DFT results

Q: What does r²SCAN+rVV10 give for TlAlBr4 [Pnna]?
A: The net moment per formula unit is 0.00 μB.

Q: What does DFT (r2SCAN) give for Li6UO6 [R-3m]?
A: The net moment per formula unit is 0.00 μB.